rhombohedral Ba4Mn3ScO12 [R-3m]; r²SCAN+U; number of 5p electrons per barium atom in filled states 5.9; occupied Ba 5p band centre relative to EF -10.38 eV; number of 3d electrons per manganese atom in filled states 4.8; occupied Mn 3d band centre relative to EF -3.59 eV; number of 3d electrons per scandium atom in filled states 1.3; occupied Sc 3d band centre relative to EF -2.61 eV
monoclinic Sr3Ga2O6 [P2_1/c]; HSE06 hybrid DFT; theoretical min. direct gap 4.90 eV